Simulation summary

ordered Ge0.5Si0.5C [R3m, #160], +0.8% isotropic strain within the (0001) plane
functional: DFT (PBEsol)
bulk modulus: 171 GPa

NaCl-type SSr
functional: PBE+SOC
electron effective mass: 0.41 m_e